Calculated properties

* Hf7ZrO16 (I-4m2): r2SCAN0 unit cell volume 525.1 Å³, number of formula units Z 2
* Fe$_{2}$Co$_{2}$SiGe (Pmn2$_{1}$): GGA-PBEsol unit cell volume 131.9 Å³, number of formula units Z 2
* Ta$_{2}$Pd (I4/mcm): MS-PBEl unit cell volume (Z = 4) 205.2 Å³, volume per atom 17.10 Å³
* Pb$_{3}$SnTe$_{4}$ (Cmmm): MACE-MPA-0 (machine-learned potential) unit cell volume 556.2 Å³, number of atoms in the cell 16
* La$_{2}$PbGe$_{2}$ (P4/mbm): r²SCAN unit cell volume 272.8 Å³, number of atoms in the cell 10, volume per atom 27.28 Å³
* MgGeTi2O6 (R3, No. 146): SevenNet-l3i5 (machine-learned potential) unit cell volume (hexagonal axes, 30 atoms) 342.3 Å³, volume per atom 11.41 Å³
* LaSc4Al5 (P4/mmm): r²SCAN unit cell volume (10 atoms) 207.3 Å³
* ThCr$_{2}$Si$_{2}$ (I4/mmm): r²SCAN unit cell volume (Z = 2) 179.5 Å³
* β-SiC: GGA-PBEsol unit cell volume 82.78 Å³, number of atoms in the cell 8
* ScFeO3 (R-3c): MACE-MPA-0 (machine-learned potential) unit cell volume (hexagonal axes, 30 atoms) 332.1 Å³
* K$_{2}$MgH$_{4}$ (I4/mmm): SevenNet-0 (machine-learned potential) unit cell volume (Z = 2) 223.4 Å³
* wurtzite AlSb (P6$_{3}$mc): MS2 unit cell volume 117.7 Å³, number of atoms in the cell 4
* Mg23OsMo8O48 (R3): HSE06 unit cell volume (hexagonal axes, 240 atoms) 2510 Å³
* W$_{8}$OsSi$_{18}$ (I4/mmm): r²SCAN unit cell volume (54 atoms) 721.4 Å³, volume per atom 13.36 Å³
* Hf$_{5}$Pd (Cmmm): GGA-PBEsol unit cell volume 239.6 Å³, number of atoms in the cell 12
* RhCu$_{3}$Ag$_{2}$ (Amm2): r²SCAN unit cell volume 166.2 Å³, number of formula units Z 2
* LiBe$_{2}$O$_{2}$ (R-3m): r2SCAN+rVV10 unit cell volume (hexagonal axes) 120.8 Å³, number of atoms in the cell 15, volume per atom 8.050 Å³
* CsRbN3I (P4212): GGA-PBEsol unit cell volume (Z = 2) 331.0 Å³
* Ga8N4As3Sb (P3m1): r²SCAN unit cell volume 277.9 Å³, number of formula units Z 1
* YVSe$_{4}$ (I4$_{1}$/a): vdW-DF unit cell volume (Z = 4) 651.3 Å³
* MnTi$_{4}$S$_{8}$ (C2/m): r²SCAN unit cell volume 485.4 Å³, number of formula units Z 2, volume per atom 18.67 Å³
* LiPt$_{2}$Ga (I4/mmm): r²SCAN unit cell volume (Z = 2) 108.7 Å³
* CdCl$_{2}$ (R-3m): vdW-DF3-opt2 unit cell volume (hexagonal axes, 9 atoms) 221.9 Å³, volume per atom 24.66 Å³
* ordered Zr$_{0.25}$Ti$_{0.75}$Si (Pm): PET-MAD-S 1.6 (machine-learned potential) unit cell volume (8 atoms) 124.7 Å³